{"formula": "BaGaOP", "sg": "P3m1", "xc": "r2SCAN meta-GGA", "vibrational free energy (50 K) [meV/atom]": 41, "vibrational free energy (100 K) [meV/atom]": 37, "vibrational free energy (200 K) [meV/atom]": 20, "vibrational free energy (298 K) [meV/atom]": -7, "vibrational free energy (600 K) [meV/atom]": -131, "vibrational free energy (1000 K) [meV/atom]": -353}